r²SCAN predicts that MoNbTi2 (C2/m) has an average Bader charge of Ti of 0.66 e, an average Bader charge of Nb of -0.31 e and an average Bader charge of Mo of -1.02 e.

r²SCAN predicts that PtPdIr (P3m1) has an elastic tensor component C11 of 427 GPa, an elastic tensor component C12 of 218 GPa, an elastic tensor component C13 of 187 GPa, an elastic tensor component C33 of 437 GPa, an elastic tensor component C44 of 97.3 GPa and an elastic tensor component C14 of -27.5 GPa.

r2SCAN+rVV10 gives Co2FeAl(100) on ThP(100) an interface separation energy of 3.83 J/m², a shortest film–substrate distance of 2.39 Å and a contact potential difference of 1.34 eV.

PBEsol predicts that Ti3ErN4 (P63/mmc) has a formation energy of -1.84 eV per atom.